## ZnMoN2 (P63mc)
r2SCAN results
isochoric heat capacity (50 K): 8.8 J/(mol K)
isochoric heat capacity (100 K): 26.4 J/(mol K)
isochoric heat capacity (200 K): 54.4 J/(mol K)
isochoric heat capacity (298 K): 71.6 J/(mol K)
isochoric heat capacity (600 K): 90.8 J/(mol K)
isochoric heat capacity (1000 K): 96.4 J/(mol K)

## Pd5Zn2P (Pbam)
r2SCAN results
energy above hull: 25 meV/atom
cohesive energy: 3.88 eV/atom
states at Fermi level: 0.32 per eV per atom
unenhanced Sommerfeld coefficient: 6.08 mJ/(mol K²)
density: 10.1 g/cm³

## Sc2InN3 (P-3m1, no. 164)
PET-OMAD-S (machine-learned potential) results
entropy at 298.15 K: 111.96 J/(mol K)

## GaRhSe3 (Pnma, no. 62)
r²SCAN+rVV10 results
isochoric heat capacity (50 K): 33.0 J/(mol K)
isochoric heat capacity (100 K): 75.0 J/(mol K)
isochoric heat capacity (200 K): 107.5 J/(mol K)
isochoric heat capacity (298 K): 116.5 J/(mol K)
isochoric heat capacity (600 K): 122.5 J/(mol K)
isochoric heat capacity (1000 K): 124.0 J/(mol K)

## BaInSb (Pnma)
r²SCAN+rVV10 results
energy above hull: 0.0 meV/atom
cohesive energy: 3.47 eV/atom
states at Fermi level: 0.08 per eV per atom
unenhanced Sommerfeld coefficient: 0.57 mJ/(mol K²)
density: 5.73 g/cm³
formation energy with spin-orbit coupling: -0.920 eV/atom

## LaRhSe3 (Pnma, no. 62)
r²SCAN, harmonic, at constant volume results
harmonic heat capacity at 298 K by r2SCAN: 119.0 J/(mol K)

## Ti2PdNi3Al2 (P3m1, no. 156), uniaxially strained by -1% along [1-100]
PBEsol+DMFT results
electronic heat capacity coefficient γ: 17.928 mJ/(mol K²)

## EuPS3 (P21/c, no. 14)
r2SCAN results
isochoric heat capacity (50 K): 34.0 J/(mol K)
isochoric heat capacity (100 K): 65.5 J/(mol K)
isochoric heat capacity (200 K): 95.0 J/(mol K)
isochoric heat capacity (298 K): 108.0 J/(mol K)
isochoric heat capacity (600 K): 119.5 J/(mol K)
isochoric heat capacity (1000 K): 123.0 J/(mol K)

## Tb(OH)2Cl (P21/m)
r²SCAN+rVV10 results
vibrational entropy (50 K): 9.0 J/(mol K)
vibrational entropy (100 K): 30.0 J/(mol K)
vibrational entropy (200 K): 72.6 J/(mol K)
vibrational entropy (298 K): 108.6 J/(mol K)
vibrational entropy (600 K): 187.8 J/(mol K)
vibrational entropy (1000 K): 252.6 J/(mol K)

## HfTiCrIr (I4/mmm, no. 139)
PBEsol+DMFT results
electronic heat capacity coefficient γ: 10.088 mJ/(mol K²)

## CoNi8 (I4/mmm, no. 139)
r2SCAN results
vibrational entropy (50 K): 8.1 J/(mol K)
vibrational entropy (100 K): 54.0 J/(mol K)
vibrational entropy (200 K): 158.4 J/(mol K)
vibrational entropy (298 K): 235.8 J/(mol K)
vibrational entropy (600 K): 385.2 J/(mol K)
vibrational entropy (1000 K): 498.6 J/(mol K)

## Nb4GaB2P (P-6m2, no. 187)
r2SCAN results
energy above hull: 73 meV/atom
cohesive energy: 6.28 eV/atom
states at Fermi level: 0.20 per eV per atom
unenhanced Sommerfeld coefficient: 3.84 mJ/(mol K²)
density: 6.99 g/cm³